Calculations on rhombohedral AcHIBr (space group R3m) with r2SCAN+rVV10 shifted to the HSE06 gap yield an E_onset (direct absorption, α = 1/μm) of 4.84 eV, a theoretical optical absorption onset relative to E_g of 0.14 eV, an E_onset (direct absorption, α = 10/μm) of 5.07 eV, a direct absorption coefficient at 589 nm of 0.00 per μm and an ideal solar conversion efficiency of a 0.5 micron thick PV cell without phonon-assisted absorption of 0.0 %.

Calculations on monoclinic Lu6Si4O17 (space group P2/c) with r2SCAN shifted to the HSE06 gap yield an E_onset (direct absorption, α = 1/μm) of 6.57 eV, a theoretical optical absorption onset relative to E_g of 0.32 eV, an E_onset (direct absorption, α = 10/μm) of 7.69 eV, a direct absorption coefficient at 589 nm of 0.00 per μm and an ideal solar conversion efficiency of a 0.5 micron thick PV cell without phonon-assisted absorption of 0.0 %.

Calculations on triclinic C12H16BN6NaS3 (space group P-1) with r2SCAN+rVV10 shifted to the HSE06 gap yield an E_onset (direct absorption, α = 1/μm) of 4.29 eV, a theoretical optical absorption onset relative to E_g of 0.08 eV, an E_onset (direct absorption, α = 10/μm) of 4.58 eV, a direct absorption coefficient at 589 nm of 0.00 per μm and an ideal solar conversion efficiency of a 0.5 micron thick PV cell without phonon-assisted absorption of 0.0 %.

Calculations on triclinic C4H10Cl3N2O2U (space group P-1) with r2SCAN+rVV10 shifted to the HSE06 gap yield an E_onset (direct absorption, α = 1/μm) of 3.10 eV, a theoretical optical absorption onset relative to E_g of 0.01 eV, an E_onset (direct absorption, α = 10/μm) of 3.78 eV, a direct absorption coefficient at 589 nm of 0.00 per μm and an ideal solar conversion efficiency of a 0.5 micron thick PV cell without phonon-assisted absorption of 2.9 %.